Simulation summary

r²SCAN+U+rVV10 gives (VO)₂F₄·3H₂O [C2/c, monoclinic] a field gradient Vzz (V) of 2.42 ×10²¹ V/m², a field gradient's asymmetry (V) of 0.16, a quadrupole coupling size (V) of 3.04 MHz and a highest NQR line (V) of 0.650 MHz. r²SCAN+U gives FeO₄Pd [I4₁md, tetragonal] a field gradient Vzz (Fe) of 2.69 ×10²¹ V/m² and a field gradient's asymmetry (Fe) of 0.67. r²SCAN+rVV10 gives P₂SbTe₃Y₆ [C2/m, monoclinic] a field gradient Vzz (Sb) of 2.67 ×10²¹ V/m², a field gradient's asymmetry (Sb) of 0.80, a quadrupole coupling size (Sb) of 35.0 MHz, a highest NQR line (Sb) of 9.57 MHz, a field gradient Vzz (P) of -0.64 ×10²¹ V/m² and a field gradient's asymmetry (P) of 0.25. r²SCAN+U predicts that Cd₂CrF₈Na [Cmmm, orthorhombic] has a field gradient Vzz (Na) of -2.01 ×10²¹ V/m², a field gradient's asymmetry (Na) of 0.73, a quadrupole coupling size (Na) of 5.06 MHz, a highest NQR line (Na) of 2.74 MHz, a field gradient Vzz (Cd) of -3.64 ×10²¹ V/m² and a field gradient's asymmetry (Cd) of 0.55. r2SCAN predicts that rubidium cadmium fluoride [R3̄c, rhombohedral] has a field gradient Vzz (F) of 7.95 ×10²¹ V/m² and a field gradient's asymmetry (F) of 0.01. r2SCAN gives Mg₃PtRh₂Zn₃ [P6̄2m, hexagonal] a field gradient Vzz (Mg) of -1.62 ×10²¹ V/m², a field gradient's asymmetry (Mg) of 0.87, a quadrupole coupling size (Mg) of 7.79 MHz, a highest NQR line (Mg) of 2.10 MHz, a field gradient Vzz (Rh) of -9.52 ×10²¹ V/m² and a field gradient's asymmetry (Rh) of 0.00. r²SCAN+U predicts that BaCrLaO₄ [I4mm, tetragonal] has a field gradient Vzz (Ba) of -3.69 ×10²¹ V/m², a field gradient's asymmetry (Ba) of 0.01, a quadrupole coupling size (Ba) of 21.0 MHz, a highest NQR line (Ba) of 10.5 MHz, a field gradient Vzz (La) of -11.2 ×10²¹ V/m² and a field gradient's asymmetry (La) of 0.00. r2SCAN predicts that MgRu₄Si₃ [P4/mmm, tetragonal] has a field gradient Vzz (Mg) of -0.21 ×10²¹ V/m², a field gradient's asymmetry (Mg) of 0.00, a quadrupole coupling size (Mg) of 1.01 MHz, a highest NQR line (Mg) of 0.302 MHz, a field gradient Vzz (Ru) of -1.43 ×10²¹ V/m² and a field gradient's asymmetry (Ru) of 0.10. r2SCAN predicts that Mo₆S₈Sb [R3̄, rhombohedral] has a field gradient Vzz (Mo) of 2.67 ×10²¹ V/m², a field gradient's asymmetry (Mo) of 0.74, a quadrupole coupling size (Mo) of 1.42 MHz, a highest NQR line (Mo) of 0.392 MHz, a field gradient Vzz (Sb) of -0.78 ×10²¹ V/m² and a field gradient's asymmetry (Sb) of 0.00. r2SCAN predicts that Ba₆InPdPt [P312, trigonal] has a field gradient Vzz (Ba) of 8.24 ×10²¹ V/m², a field gradient's asymmetry (Ba) of 0.78, a quadrupole coupling size (Ba) of 47.0 MHz, a highest NQR line (Ba) of 25.8 MHz, a field gradient Vzz (Pd) of -0.82 ×10²¹ V/m² and a field gradient's asymmetry (Pd) of 0.00. r2SCAN gives B₂GdN₂Rh₂Yb [P4mm, tetragonal] a field gradient Vzz (Gd) of -19.2 ×10²¹ V/m², a field gradient's asymmetry (Gd) of 0.00, a quadrupole coupling size (Gd) of 590 MHz, a highest NQR line (Gd) of 295 MHz, a field gradient Vzz (Rh) of 17.1 ×10²¹ V/m² and a field gradient's asymmetry (Rh) of 0.04. r2SCAN gives BaGeN₂ [I4̄2d, tetragonal] a field gradient Vzz (Ba) of 9.05 ×10²¹ V/m², a field gradient's asymmetry (Ba) of 0.00, a quadrupole coupling size (Ba) of 51.7 MHz, a highest NQR line (Ba) of 25.8 MHz, a field gradient Vzz (Ge) of 3.47 ×10²¹ V/m² and a field gradient's asymmetry (Ge) of 0.00.